Simulation summary

formula & space group & system & experimental value & theory & remark & result \\
\hline
Al$_{2}$GeSe & I-42d, #122 & at a pressure of 4 GPa & - & DFT-r2SCAN & - & mean atomic volume 22.4 Å^3/atom \\
MgZn$_{2}$S$_{3}$ & Imm2, #44 & Eu incorporated on the Zn sublattice & - & DFT-HSE06 & - & trap level E$_{t}$ − E$_{v}$ (0/+1) 0.92 eV; trap depth E$_{c}$ − E$_{t}$ (0/+1) 2.77 eV \\
Cs2Ac2IrO7 & R-3c & - & - & DFT-r2SCAN & - & E_above_hull 0.0 meV atom⁻¹; cohesive energy 5.22 eV per atom; density 8.05 g/cm^3; formation energy per atom including spin-orbit coupling -2.269 eV per atom \\
Li$_{2}$AgF$_{3}$ & P-3m1, #164 & at a pressure of 4.5 GPa & - & EV93 & - & effective mass of electrons 1.21 mₑ \\
C$_{33}$H$_{20}$ & I-4, #82 & - & - & r2SCAN+rVV10 shifted to the HSE06 gap & - & photon energy at which the direct absorption coefficient reaches 1 μm⁻¹ 4.24 eV; calculated absorption threshold measured from the band-gap energy 0.02 eV; photon energy at which the direct absorption coefficient reaches 10 μm⁻¹ 4.27 eV; direct absorption coefficient at 589 nm 0.00 per μm; η$_{max}$ of an ideal 0.5 μm thick solar cell (direct transitions only) 0.0 % \\
In$_{2}$O$_{3}$ & Pbcn, #60 & (010) biaxial strain, ε = +1.5% & - & DFT-PBEsol & - & minimum optical phonon frequency ω$_{min}$ at the Γ point (imaginary modes negative) 90.44 cm^-1 \\
TiGe$_{2}$O$_{6}$ & C2/c, #15 & T/K = 300 & - & DFT-r2SCAN & - & cubic force at classical thermal amplitudes (% of harmonic) 14; four-phonon scattering as a percentage of all scattering of heat-carrying phonons 29; percentage contribution of tunneling to thermal conductivity 13 \\
MgSc$_{2}$Se$_{4}$ & R-3m, #166 & - & - & PET-OMAD-S+D3(BJ) (machine-learned potential) & - & minimum optical phonon frequency ω$_{min}$ at the Γ point (imaginary modes negative) -26.58 cm^-1 \\
V(PO$_{4}$)(OH) & P-1, #2 & - & - & r2SCAN+U shifted to the HSE06 gap & - & refractive index at 589 nm at 31° to the c axis 1.99; n(589 nm) at 7° from the a axis 2.07; refractive index n at 44° from [010] (λ = 589 nm) 2.11 \\
YCoNi & Imma, #74 & - & - & r2SCAN+DMFT at 600 K with a fixed double counting, paramagnetic, from the conductivity under 0.5 eV & - & DMFT plasma frequency from the optical conductivity below 0.5 eV 4.06 eV \\
SrCaMgP$_{2}$ & Cmc2$_{1}$, #36 & - & - & GLLB-SC & - & calculated ΔE$_{g}$ (smallest vertical gap minus band gap, GLLB-SC) 0.21 eV \\
ZrSnSiO$_{6}$ & C2/m, #12 & - & - & DFT-r2SCAN & - & calculated bandgap 2.73 eV \\
CrPSe$_{4}$ & C2/m, #12 & - & - & r2SCAN+rVV10 & - & 11 component of the elastic stiffness tensor in Voigt notation 108 GPa; 12 component of the elastic stiffness tensor in Voigt notation 32.2 GPa; 13 component of the elastic stiffness tensor in Voigt notation 12.5 GPa; 22 component of the elastic stiffness tensor in Voigt notation 70.6 GPa; 23 component of the elastic stiffness tensor in Voigt notation 11.8 GPa; 33 component of the elastic stiffness tensor in Voigt notation 29.1 GPa \\
CaRh$_{3}$B$_{2}$ & P6/mmm, #191 & - & - & DFT-r2SCAN & without LO-TO splitting & ω$_{max}$(Γ) 595 cm^-1 \\
WNi$_{6}$Ga & P4/mmm, #123 & - & - & DFT-r2SCAN & - & mean atomic volume 11.3 Å^3/atom \\
AlN & F-43m & - & AlN (P63mc): bulk modulus = 200 GPa & DFT-r2SCAN & - & dω/dP of the highest-frequency phonon 4.5 cm-1/GPa; Grüneisen constant of the highest-frequency vibration 1.43; minimum Grüneisen coefficient of vibrational modes with wavenumbers of at least 50 cm-1 1.43; bulk modulus of elasticity 211 GPa \\